Ba4Se2BrCl (space group P2/m)
functional: r2SCAN+rVV10
modulus of the chlorine nuclear quadrupole coupling e²Qq/h: 1.28 MHz
highest pure quadrupole resonance frequency of chlorine: 0.651 MHz

CsSrTiI6 (space group P1)
functional: r2SCAN+U+rVV10
modulus of the strontium nuclear quadrupole coupling e²Qq/h: 13.6 MHz
highest pure quadrupole resonance frequency of strontium: 2.26 MHz
Vzz(Ti): 7.86 ×10²¹ V/m²
EFG asymmetry parameter η at the Ti site: 0.05
modulus of the titanium nuclear quadrupole coupling e²Qq/h: 46.9 MHz
highest pure quadrupole resonance frequency of titanium: 10.1 MHz

orthorhombic Th2CoB10 (space group Pbam, No. 55)
functional: r2SCAN meta-GGA
modulus of the cobalt nuclear quadrupole coupling e²Qq/h: 41.3 MHz
highest pure quadrupole resonance frequency of cobalt: 8.36 MHz

NiInTe2 (space group I-42d)
functional: r2SCAN+rVV10
modulus of the indium nuclear quadrupole coupling e²Qq/h: 36.0 MHz
highest pure quadrupole resonance frequency of indium: 6.01 MHz
Vzz(Te): -20.7 ×10²¹ V/m²
EFG asymmetry parameter η at the Te site: 0.45